Simulation summary

| Compound | Symmetry | Case | Theory | Remark | Result |
|---|---|---|---|---|---|
| S (elemental sulfur) | Cmme | - | HSE06+D3 | - | d_max from S to its first coordination shell 1.860 Å |
| Zn3Se2S | Cc | Al on Zn's site, site 4a at 0.0 0.24 0.51 | r2SCAN with HSE06 band edges | - | donor ionization energy (+1/0) 0.03 eV |
| Na3ScB2O6 | P2_1/c | - | r2SCAN meta-GGA | - | formation energy -2.68 eV per atom |
| Au2S (digold sulfide) | P4/nmm | - | r2SCAN+rVV10 | - | Vzz(S) -1.53 ×10²¹ V/m²; S-site field-gradient asymmetry parameter 0.00; size of the S NMR quadrupolar coupling CQ 2.57 MHz; highest S NQR frequency 1.29 MHz |
| monoclinic distrontium silicate | - | - | r2SCAN meta-GGA | - | energy separation between the two highest valence bands 0.00 eV |
| RhPtCuS4 | Imma | - | r2SCAN meta-GGA | - | E_hull 0.0 meV/atom; energy of cohesion 4.39 eV per atom; density 6.73 g cm⁻³; formation energy per atom including spin-orbit coupling -0.555 eV per atom |
| MgNi4O8 | R-3m | at 300 K | r2SCAN+U | - | phononic part of the thermal conductivity 33 W/mK; lattice thermal conductivity without isotope scattering 34 W/mK; lattice thermal conductivity at a grain size of 100 nm 17 W/mK; lattice thermal diffusivity (D_lat) 12 mm²/s; volumetric specific heat at constant volume 2.74 MJ/(m³ K); heat-capacity-weighted anharmonic linewidth (% of frequency) 0.64 |
| In2TeS4 | I4/m | at 300 K | r2SCAN+rVV10 | - | cutoff frequency for 50% of the phonon heat transport in 100 nm grains 49 cm-1; cutoff frequency for 90% of the phonon heat transport in 100 nm grains 118 cm-1 |
| SnHgSrBa | F-43m | - | r2SCAN meta-GGA | - | CBM effective mass 0.14 m_e |
| Rb3Y2As3O12 | R-3c | - | r2SCAN meta-GGA | - | net magnetization 0.00 μB per atom |
| ε-trinickel nitride | - | (11-21) facet, top layer N, then 3 Ni | r2SCAN meta-GGA | - | work function Φ 5.23 eV |
| CsLiCrO4 (lithium cesium chromate) | P2_1/c | - | r2SCAN meta-GGA | - | elastic shear modulus 10.9 GPa; E-modulus 29.0 GPa; Poisson's ratio 0.34; density 3.47 g cm⁻³; hydrostatic bulk modulus 29.4 GPa; elastic anisotropy index Aᵁ 0.83 |
| CaPbF6 | Fm-3m | at 2 GPa | evGW0@PBEsol | - | calculated VBM–CBM gap 7.99 eV |
| TiCdLi2O4 | P2/c | - | r2SCANh | - | volume 9.9 Å^3/atom |
| BaFeIrP2 | I4/mmm | randomly mixed alloy | r2SCAN meta-GGA | - | formation energy -0.89 eV per atom |
| AgCu4Nd | F-43m | - | r2SCAN meta-GGA | - | real part of the dielectric function at 633 nm -4.1; ε2 at 633 nm 20 |
| MnNbTe4 | P2/m | on the lattice of IrMnTe4 | vdW-DF-cx | - | average DOS within approximately ±0.2 eV of the Fermi level 0.583 states/eV per atom; spin polarization near the Fermi level 21.90 %; max. atomic spin moment ms 3.589 Bohr magnetons |
| Li3FeB2O6 | P-1 | - | HSE06 hybrid DFT | - | maximum absolute local magnetic moment on Fe (atomic-sphere integration) 3.83 Bohr magnetons; maximum absolute local magnetic moment on O (atomic-sphere integration) 0.12 Bohr magnetons |
| Na3U2PuN6 | C2/m | - | r2SCAN meta-GGA | - | E_hull 0.0 meV/atom; energy of cohesion 5.04 eV per atom; density 8.07 g cm⁻³; formation energy per atom including spin-orbit coupling -1.244 eV per atom |
| CdSbO2F | P2_1/m | - | DFT-LDA | - | calculated VBM–CBM gap 1.99 eV |
| Nb2Si | I4/mcm | (101) facet, 3.9 Å film | r2SCAN meta-GGA | - | mean nearest-neighbour distance 2.565 Å; slab thickness between the outermost nuclei 2.267 Å; shortest interatomic distance 2.516 Å |
| ThCr2Si2-type Co2LaSi2 | - | - | r2SCAN meta-GGA | - | elastic tensor component C11 228 GPa; elastic tensor component C12 49.8 GPa; elastic tensor component C13 79.7 GPa; elastic tensor component C33 131 GPa; elastic tensor component C44 97.2 GPa; elastic tensor component C66 82.7 GPa |
| MnCoYBaO5 | Pm | - | r2SCAN meta-GGA | - | calculated VBM–CBM gap 0.00 eV |
| Sc2Y2Ge2O | I4/mmm | - | r2SCAN meta-GGA | - | worst-axis ρ0λ 39.0 ×10⁻¹⁶ Ω m²; transport spin polarization Pt 41 % |
| a-Si15Te50S35 (at.%) | - | - | r2SCAN with HSE06's shift | a learned potential made the glass; this method failed a lab check: Tauc gap, between like materials | calculated Tauc gap energy ET 0.804 eV |
| sulvanite (VCu3S4) | - | - | r2SCAN meta-GGA | - | bulk modulus B 47 GPa |
| Pt5Se8 | F-43m | - | r2SCAN meta-GGA | - | volume 22.2 Å^3/atom |
| Pt2Fe | - | (10-10)-oriented film, about 15 Å thick, with Mn for the outermost Fe | DFT (PBEsol) | - | work function Φ 4.51 eV |
| BaUNbO6 | P-31c | - | r2SCAN+U | - | volume 17.0 Å^3/atom |
| PtMo4Ta5 | P4/mmm | - | r2SCAN meta-GGA | - | elastic shear modulus 81.1 GPa; E-modulus 219 GPa; Poisson's ratio 0.35; density 14.8 g cm⁻³; hydrostatic bulk modulus 244 GPa; elastic anisotropy index Aᵁ 0.48 |
| InLa2Si | Amm2 | - | r2SCAN meta-GGA | - | elastic tensor component C44 31.7 GPa; elastic tensor component C55 37.0 GPa; elastic tensor component C66 47.9 GPa |
| CuScGe | P-62m | - | r2SCAN meta-GGA | - | Drude plasma energy 1.9 eV; RMS Fermi speed 0.38 ×10⁶ m/s; electron–phonon coupling-weighted log-average phonon energy ħω_log 20 meV; Allen–Dynes root-mean-square phonon frequency ω2 24 meV; product λ⟨ω²⟩ of electron-phonon coupling strength and mean-square phonon energy 61 meV²; energy below which phonons contribute 50% of the EPC constant λ 22 meV |